According to SevenNet-0 (machine-learned potential), orthorhombic PTaO4 (space group Cmmm) has a conventional cell volume of 117.6 Å³, a number of atoms in the cell of 12 and a volume per atom of 9.800 Å³.
According to r2SCAN, trigonal La3TlZn2 (space group P-3m1) has a conventional cell volume of 169.8 Å³, a number of formula units Z of 1 and a volume per atom of 28.30 Å³.
According to SevenNet-l3i5+D3(BJ) (machine-learned potential), BaGaBO3H2 (space group P63/m) has a conventional cell volume (16 atoms) of 196.2 Å³.
At the r2SCAN level, rhombohedral CoNiSi4 (space group R-3m) shows a conventional cell volume (hexagonal axes, 18 atoms) of 227.7 Å³ and a volume per atom of 12.65 Å³.
According to LDA, tetragonal AgCdSb3 (space group I4mm) has a conventional cell volume of 237.1 Å³ and a number of formula units Z of 2.
According to r2SCAN, tetragonal Zr3Se (space group P4_2/n) has a conventional cell volume of 659.5 Å³ and a number of atoms in the cell of 32.
At the PBEsol level, trigonal Co2In3 (space group P-3m1) shows a conventional cell volume (Z = 1) of 85.54 Å³.
At the r²SCAN+rVV10 level, orthorhombic Cs5AsS4Br2 (space group Amm2) shows a conventional cell volume (24 atoms) of 975.8 Å³.
According to MACE-MPA-0 (machine-learned potential), hexagonal TaNb2C (space group P6_3/mmc) has a conventional cell volume (8 atoms) of 121.7 Å³ and a volume per atom of 15.21 Å³.
According to r2SCAN, Na2CdZn2O4 (space group C2/m) has a conventional cell volume of 240.3 Å³ and a number of formula units Z of 2.
According to PET-OMat-S (machine-learned potential), B2 RuAl (space group Pm-3m) has a conventional cell volume (2 atoms) of 27.14 Å³.
At the PET-OMAD-S (machine-learned potential) level, cubic AgCuAl (space group F-43m) shows a conventional cell volume of 198.4 Å³ and a number of formula units Z of 4.